With r2SCAN, against HSE06's band edges, we obtain for Cu on the Si site (Cu_Si) in 8H-SiC a donor level below the CBM of 2.15 eV, an acceptor level above the VBM of 1.51 eV and an energy separation between the deepest defect level and the nearest band edge of 1.15 eV.
Calculations on Sb on the Te site (Sb_Te) in ordered MgTe0.5Se0.5 (I-42d) with r2SCAN+rVV10, against HSE06's band edges yield a donor level below the CBM of 2.45 eV, an acceptor level above the VBM of 1.51 eV, an energy separation between the deepest defect level and the nearest band edge of 1.51 eV, an E_peak of the acceptor emission of 1.29 eV and a defect capture barrier E_b (classical) of 0.88 eV.
Calculations on H at an interstitial site (H_i) in ordered BSe0.4S0.6 (R-3m) with r2SCAN+rVV10, against HSE06's band edges yield a donor level below the CBM of 1.32 eV, an acceptor level above the VBM of 1.34 eV, an energy separation between the deepest defect level and the nearest band edge of 1.32 eV and a formation energy of interstitial H⁺ with the Fermi level at the valence band maximum of 1.35 eV.
With r2SCAN, against HSE06's band edges, we obtain for Pd on the Na site (Pd_Na) in NaB3 (P4/mbm) a donor level below the CBM of 1.37 eV, an acceptor level above the VBM of 1.04 eV and an energy separation between the deepest defect level and the nearest band edge of 0.51 eV.